DFT results

| Formula | Space group | Functional | Result |
|---|---|---|---|
| B2 PdAl | - | r2SCAN | volume of the conventional unit cell 28.42 Å³; number of atoms in the cell 2 |
| Hg-1223 (HgBa$_{2}$Ca$_{2}$Cu$_{3}$O$_{8}$) | - | r2SCAN | volume of the conventional unit cell (Z = 1) 238.6 Å³ |
| CrNbRuSe$_{6}$ | C222$_{1}$ | r2SCAN+rVV10 | volume of the conventional unit cell 778.3 Å³; number of formula units Z 4; volume per atom 21.62 Å³ |
| CaLuNi$_{2}$Al$_{4}$ | Amm2 | r2SCAN | volume of the conventional unit cell (16 atoms) 280.0 Å³; volume per atom 17.50 Å³ |
| NaAg(NO$_{2}$)$_{2}$ | Fdd2 | r2SCAN | volume of the conventional unit cell (64 atoms) 878.1 Å³ |
| V$_{2}$Mo$_{2}$S$_{5}$Se$_{3}$ | P3m1 | PBE+D3(BJ) | volume of the conventional unit cell 214.4 Å³; number of formula units Z 1 |
| Ti2RuAl3 | P3m1 | AM05 | volume of the conventional unit cell 93.62 Å³; number of atoms in the cell 6 |
| In$_{8}$BiAs$_{7}$ | F-43m | r2SCAN+rVV10 | volume of the conventional unit cell 1872 Å³; number of atoms in the cell 64 |